First-principles data

NaCl(100) grown on Ca$_{3}$WO$_{6}$(001) was studied in r2SCAN+rVV10, where its interfacial work of separation equals 0.972 J m⁻², its closest atomic contact across the interface equals 2.25 angstrom and its interface dipole equals 0.517 eV.